Computed values

formula & space group & case & theory & remark & result & experimental value \\
\hline
Pt7Ni4 & P-1 & biaxially strained by -1% in the (010) plane & PBEsol+DMFT & - & electronic specific heat coefficient 78.18 mJ/(mol K²) & - \\
Sr2PtSbO6 & C2/m & - & r2SCAN & - & S_vib(50 K) 18 J/(mol K); S_vib(100 K) 64 J/(mol K); S_vib(200 K) 153 J/(mol K); S_vib(298 K) 225 J/(mol K); S_vib(600 K) 378 J/(mol K); S_vib(1000 K) 500 J/(mol K) & - \\
AgGa14Al & P4/mmm & - & r2SCAN & - & energy above the hull (EAH) 135 meV atom⁻¹; cohesive energy 2.76 eV per atom; DOS(E_F) 0.33 per eV per atom; band-structure Sommerfeld coefficient γ_band 12.3 mJ/(mol K²); crystallographic density D_x 6.56 g/cm³ & - \\
Si0.3Te0.5Se0.2 glass & - & - & r²SCAN+rVV10 & a learned potential made the glass & vibrational entropy at 300 K 4.82 k_B per atom; E_ZPE 32.2 meV atom⁻¹ & - \\
dolomite calcium magnesium carbonate (CaMg(CO3)2) & - & - & r2SCAN & - & molar heat capacity at constant volume at 50 K 19 J/(mol K); molar heat capacity at constant volume at 100 K 65 J/(mol K); molar heat capacity at constant volume at 200 K 122 J/(mol K); molar heat capacity at constant volume at 298 K 153 J/(mol K); molar heat capacity at constant volume at 600 K 205 J/(mol K); molar heat capacity at constant volume at 1000 K 230 J/(mol K) & heat capacity = 159 J/(mol K) (dolomite, 291 to 320 K, mean over range) \\
alpha-calcium pentafluoroaluminate (CaAlF5) & C2/c & - & r2SCAN & - & S_vib(50 K) 10.5 J/(mol K); S_vib(100 K) 37.1 J/(mol K); S_vib(200 K) 97.3 J/(mol K); S_vib(298 K) 147.7 J/(mol K); S_vib(600 K) 255.5 J/(mol K); S_vib(1000 K) 340.9 J/(mol K) & - \\
OsB (osmium monoboride) & P-6m2 & - & a learned potential, harmonic, at constant volume, without any electrons' part, on a structure that the potential relaxed and DFT didn't & - & harmonic heat capacity at 298 K by a learned potential 36.2 J/(mol K) & - \\
HfTiZr6 & Cmmm & on the lattice of HfTiNb6 & PBEsol+DMFT & - & electronic specific heat coefficient 21.408 mJ/(mol K²) & - \\
InSb2S4Cl & C2/m & - & r²SCAN+rVV10 & - & molar heat capacity at constant volume at 50 K 62.4 J/(mol K); molar heat capacity at constant volume at 100 K 121.6 J/(mol K); molar heat capacity at constant volume at 200 K 171.2 J/(mol K); molar heat capacity at constant volume at 298 K 185.6 J/(mol K); molar heat capacity at constant volume at 600 K 196.0 J/(mol K); molar heat capacity at constant volume at 1000 K 198.4 J/(mol K) & - \\
TiNb4Mo3 & P4/mmm & temperature: 300 & PET-MAD, anharmonic (SCPH), at 300 K, on a structure that the potential relaxed and DFT didn't & - & equilibrium volume at 300 K (SCPH, MLIP) 17.20 A^3/atom; vibrational entropy at 300 K from SCPH with a machine-learning potential 256.8 J/(mol K) & - \\
Ag4Ru6O19 & I23 & - & r2SCAN & - & energy above the hull (EAH) 93 meV atom⁻¹; cohesive energy 4.28 eV per atom; DOS(E_F) 0.44 per eV per atom; band-structure Sommerfeld coefficient γ_band 30.2 mJ/(mol K²); crystallographic density D_x 6.01 g/cm³ & - \\
MgPdAgZn & F-43m & - & r2SCAN & - & energy above the hull (EAH) 32 meV atom⁻¹; cohesive energy 2.93 eV per atom; DOS(E_F) 0.30 per eV per atom; band-structure Sommerfeld coefficient γ_band 2.88 mJ/(mol K²); crystallographic density D_x 8.11 g/cm³ & - \\
PdVTe5 & Cmcm & - & r²SCAN+rVV10 & - & energy above the hull (EAH) 92 meV atom⁻¹; cohesive energy 3.42 eV per atom; DOS(E_F) 0.35 per eV per atom; band-structure Sommerfeld coefficient γ_band 5.74 mJ/(mol K²); crystallographic density D_x 7.07 g/cm³; E_form (SOC) -0.288 eV per atom & - \\
Pd6GaGe & I-42m & - & r2SCAN & - & energy above the hull (EAH) 15 meV atom⁻¹; cohesive energy 4.37 eV per atom; DOS(E_F) 0.42 per eV per atom; band-structure Sommerfeld coefficient γ_band 7.92 mJ/(mol K²); crystallographic density D_x 10.95 g/cm³ & - \\
RbCu4Cl7 & Pmn21 & - & r²SCAN+U+rVV10 & - & energy above the hull (EAH) 19 meV atom⁻¹; DOS(E_F) 0.14 per eV per atom; band-structure Sommerfeld coefficient γ_band 3.8 mJ/(mol K²); crystallographic density D_x 3.55 g/cm³ & - \\
(001) W4MoSi10 surface & C2/m & 14.8 Å thin film & PBEsol+DMFT & - & electronic specific heat coefficient 14.04 mJ/(mol K²) & - \\
amorphous Ti90Ge10 oxide & - & - & r²SCAN+rVV10 & a learned potential made the glass & vibrational entropy at 300 K 2.04 k_B per atom; E_ZPE 75.4 meV atom⁻¹ & - \\
CsLiRu2O8 & C2/m & - & r2SCAN & - & energy above the hull (EAH) 42 meV atom⁻¹; cohesive energy 4.33 eV per atom; DOS(E_F) 0.61 per eV per atom; band-structure Sommerfeld coefficient γ_band 17.2 mJ/(mol K²); crystallographic density D_x 3.72 g/cm³ & - \\
Y2RuIrIn & Imm2 & - & r2SCAN & - & energy above the hull (EAH) 9 meV atom⁻¹; cohesive energy 5.47 eV per atom; DOS(E_F) 0.49 per eV per atom; band-structure Sommerfeld coefficient γ_band 5.80 mJ/(mol K²); crystallographic density D_x 9.04 g/cm³; E_form (SOC) -0.655 eV per atom & - \\
Cd3MnO4 & Pmn21 & - & r²SCAN+U, harmonic & - & S_vib (298 K, r2SCAN+U) 223.2 J/(mol K); min ω_ph(q) over cell-doubling q (r2SCAN+U, < 0 if imaginary) 34 cm⁻¹; ratio of upper to lower edge of the lowest phonon band gap (r2SCAN+U, 1 if no gap) 1.06; highest zone-centre mode frequency from r²SCAN+U, neglecting LO–TO splitting 475 cm⁻¹; wavenumber of the largest imaginary mode at the r²SCAN+U level (written as negative, 0 if absent) 0 cm⁻¹; lowest optical phonon frequency at Γ from r2SCAN+U (negative if imaginary) 48 cm⁻¹ & - \\
VSnS3Se & Ima2 & - & PBEsol+DMFT & - & electronic specific heat coefficient 23.940 mJ/(mol K²) & - \\
(100) NbMoO4 surface & I-4m2 & 4.0 Å thin film & PBEsol+DMFT & - & electronic specific heat coefficient 21.810 mJ/(mol K²) & - \\
Pd2NiIn & P4/mmm & - & PBEsol+DMFT & - & electronic specific heat coefficient 55.40 mJ/(mol K²) & - \\
NiPdGaAl & P4mm & - & r2SCAN & - & energy above the hull (EAH) 50 meV atom⁻¹; cohesive energy 4.41 eV per atom; DOS(E_F) 0.34 per eV per atom; band-structure Sommerfeld coefficient γ_band 3.20 mJ/(mol K²); crystallographic density D_x 8.31 g/cm³ & - \\
YIn2AlN4 & I-4 & - & PBEsol & - & lowest zone-center optical phonon frequency (negative if imaginary) 132.0 cm⁻¹; one-third of the trace of the high-frequency dielectric tensor 6.816; mean linear expansion coefficient α at 300 K 3.450 ×10⁻⁶ K⁻¹; average Grüneisen parameter at 300 K 0.686; C_p at 300 K 151.36 J/(mol K); S(298.15 K) 157.92 J/(mol K) & - \\
TiCrAlC & P63mc & - & r2SCAN & - & energy above the hull (EAH) 159 meV atom⁻¹; cohesive energy 5.29 eV per atom; DOS(E_F) 0.42 per eV per atom; band-structure Sommerfeld coefficient γ_band 3.92 mJ/(mol K²); crystallographic density D_x 4.62 g/cm³ & - \\
cubic perovskite BaMoO3 & Pm-3m & -1% uniaxial strain along [001] & PBEsol+DMFT & - & electronic specific heat coefficient 8.225 mJ/(mol K²) & - \\
ZrCoPt2 & I4/mmm & - & PBEsol+DMFT & - & electronic specific heat coefficient 65.48 mJ/(mol K²) & - \\
GdNi3Al9 & R32 & - & r2SCAN & - & energy above the hull (EAH) 0.0 meV atom⁻¹; cohesive energy 4.41 eV per atom; DOS(E_F) 0.18 per eV per atom; band-structure Sommerfeld coefficient γ_band 5.6 mJ/(mol K²); crystallographic density D_x 4.61 g/cm³ & - \\
Pd6CuAu & P2/m & - & PBEsol+DMFT & - & electronic specific heat coefficient 34.000 mJ/(mol K²) & - \\
NiZn7 & Fm-3m & biaxially strained by -3.6% in the (111) plane & PBEsol+DMFT & - & electronic specific heat coefficient 5.352 mJ/(mol K²) & - \\
TaNb5Cd4 & Cmmm & - & PBEsol+DMFT & - & electronic specific heat coefficient 13.52 mJ/(mol K²) & - \\